Simulation summary

HSE06 gives Mn2HfWO8 in Cmmm (remark: other calculations of this phase find no net moment) a total spin moment of 8.00 μB per formula unit.